Q: What does r²SCAN+D3(BJ) give for C3S2 (space group Cmce)?
A: The a-axis length is 6.166 Å, the unit-cell parameter b is 5.153 Å, the c is 13.03 Å, the ρ is 1.607 g/cm^3 and the average nearest-neighbor distance ⟨d_NN⟩ is 1.384 Å.

Task: estimate the r2SCAN result for Ti7MnGe4 (space group C2/m) (+0.8% biaxial strain in the (001) plane).
Answer: lowest zone-centre optic mode frequency (negative when imaginary) 37.63 cm^-1